Computed values

Compound; Space group; Theory; Result
ZrTaN; P4/nmm; r²SCAN; "Zr 4d partial density of states at the Fermi level per eV per Zr atom 0.55; Ta 5d partial density of states at the Fermi level per eV per Ta atom 0.68; N 2p partial density of states at the Fermi level per eV per N atom 0.11"
WN(10-10) (P-6m2) on a Bi12SiO20(110) (I23) substrate; -; r2SCAN+rVV10; "shortest distance across the interface 2.78 angstrom; interfacial dipole shift 0.28 eV"